CoPdSi in F-43m (on the lattice of IrPdSi) was studied in DFT (r2SCAN), where its net moment equals 0.13 μB/atom.
Within DFT (r2SCAN), TiFe6Al6 in #71 is found to have a net moment of 0.92 μB/atom.
Sr3N2H4 in #12 was studied in DFT (r2SCAN), where its net moment equals 0.00 μB/atom.
Within DFT (r2SCAN), Mn3Sc3S8 in #12 is found to have a net moment of 0.00 μB/atom.
Within DFT (r2SCAN), Sr2NpVO6 in #14 is found to have a net moment of 0.40 μB/atom.
Ti3Cr3GaGe2 in P-6 was studied in DFT (r2SCAN), where its net moment equals 0.55 μB/atom.
Fe3NiPt12 in #123 was studied in DFT (r2SCAN), where its net moment equals 0.98 μB/atom.
Within DFT (r2SCAN), Zr12Au4C9Bi6 in P1 is found to have a net moment of 0.00 μB/atom.
La12ScIn3 in #123 was studied in DFT (r2SCAN), where its net moment equals 0.02 μB/atom.
strontium subnitride in #166 was studied in optB86b-vdW, where its net moment equals 0.00 μB/atom.
Within DFT (r2SCAN), Heusler ScCu2Ga in #225 is found to have a net moment of 0.00 μB/atom.
Ag2CuPdCl6 in #1 was studied in r²SCAN+rVV10, where its net moment equals 0.00 μB/atom.
FeTlO3 in #148 (+1.5% [1-100]/[11-20] shear strain) was studied in DFT-PBEsol, where its net moment equals 0.00 μB/atom.
KSrCeBiO6 in #2 was studied in DFT (r2SCAN), where its net moment equals 0.00 μB/atom.
Within r²SCAN+U+rVV10, CsNiRuCl6 in P312 is found to have a net moment of 0.00 μB/atom.
NaCd4BiAs4 in #10 was studied in r²SCAN+rVV10, where its net moment equals 0.00 μB/atom.
Within r²SCAN+rVV10, KIn3CrMo11S12 in P1 is found to have a net moment of 0.00 μB/atom.
Within r²SCAN+U, Cu2MnF8 in #42 is found to have a net moment of 0.00 μB/atom.
Within DFT (r2SCAN), ordered Zr0.5Ti0.5NiGe2 in #99 is found to have a net moment of 0.15 μB/atom.
Within LC-ωPBE, wolframite-type manganese molybdate ((001) in-plane biaxial strain of -2.25%) is found to have a net moment of 0.83 μB/atom.
Within DFT-PBEsol, Ba2ScFeO6 in Fm-3m (remark: not the ground state) is found to have a net moment of 0.30 μB/atom.
Ti2TaW in Imma was studied in DFT (r2SCAN), where its net moment equals 0.35 μB/atom.
NiGe2O6 in #136 was studied in HSEsol, where its net moment equals 0.00 μB/atom.
BeGeP2 in I-42d was studied in r²SCANh, where its net moment equals 0.00 μB/atom.
Rb2YbCuCl6 in #225 was studied in r²SCAN+rVV10, where its net moment equals 0.10 μB/atom.
Mn13Fe3 in #38 was studied in DFT (r2SCAN), where its net moment equals 0.60 μB/atom.
Within DFT (r2SCAN), MgNi4O5(O2)2 in #13 is found to have a net moment of 0.00 μB/atom.
Within DFT (r2SCAN), TaNb6Al in R-3m is found to have a net moment of 0.00 μB/atom.
Within DFT (r2SCAN), Mo2CoPt8 in #12 is found to have a net moment of 0.20 μB/atom.
Within r²SCANh, Ga2Se5 in #5 is found to have a net moment of 0.00 μB/atom.
Within optB86b-vdW, MoMn2B4 in Immm is found to have a net moment of 0.50 μB/atom.
orthorhombic MnCoSi in Pnma was studied in DFT-PBEsol, where its net moment equals 1.08 μB/atom.